DFT results

Calculations on cubic TaIr3 (100) on top of cubic Co3O4 (100) with r²SCAN+rVV10 (remark: this method failed a lab check: work of separation) yield a W_sep of 4.61 J m-2. With SevenNet-l3i5 (machine-learned potential), we obtain for BiLa2O2 in I4/mmm a min. optical phonon freq. at Γ (imag. as negative) of 52.86 cm-1. Calculations on MnCrWO6 in P-1 with r²SCAN+U yield a main component V_zz of the EFG tensor at Cr of -1.29 ×10²¹ V/m², an asymmetry parameter η of the Cr EFG tensor of 0.47, a modulus of the chromium nuclear quadrupole coupling e²Qq/h of 4.68 MHz, a highest Cr NQR frequency of 2.42 MHz, a main component V_zz of the EFG tensor at W of 11.0 ×10²¹ V/m² and an asymmetry parameter η of the W EFG tensor of 0.50. With r2SCAN, we obtain for NaCuO2 in C2/m (at 600 K) a median speed of heat-carrying phonons along the lowest-κ direction of 1.8 km s⁻¹ and a median lifetime of phonons carrying heat along the worst-conducting direction of 3.0 ps.